1. amorphous Ge18Sb11Si10Te61: r2SCAN with HSE06's shift (remark: a learned potential made the glass) refractive index at 1550 nm 4.093
2. Hg₂GeTe₄ (I4̄): r2SCAN+SOC formation energy -0.17 eV per atom
3. Zr3Mn2Al6 (Pmmn): r²SCAN formation energy -0.46 eV per atom
4. YTi2In4 (I4/mmm): r²SCAN largest spin moment within a sphere 0.97 μB
5. Y6GeP2Se3 (C2/m): r²SCAN bulk modulus 81 GPa
6. amorphous Cu63N16Ti14Ni7: r²SCAN (remark: a learned potential made the glass; the alloy has partly unmixed; some cells are partly ordered) density 7.53 g/cm³
7. LiPd₂Pt intermetallic (Cmmm): r²SCAN volume 14.3 Å³ per atom
8. Fr₆Te₂SeS (P3): r²SCAN hole mass (harmonic mean over directions) 1.300 m_e, highest zone-centre vibration of the computed cell 365.0 cm⁻¹, energy of mixing from Fr3TeSe and Fr3TeS in the P-6 structure 3.405 meV/atom
9. HfW2O8 (C2/c): HSE06 theoretical band gap 4.45 eV
10. HfS2 on MoSi2N4: r2SCAN+rVV10 with HSE06 band edges electron barrier from the lower sheet into the upper -1.318 eV
11. L1₂-ordered Pt₃Ag: SCAN theoretical band gap 0.00 eV
12. magnesium platinum antimonide Mg₄Pt₁₅Sb (P4/mmm), paired Mg-on-Sb and Sb-on-Mg antisites, charge: 0: r²SCAN energy to exchange two nearby atoms -0.32 eV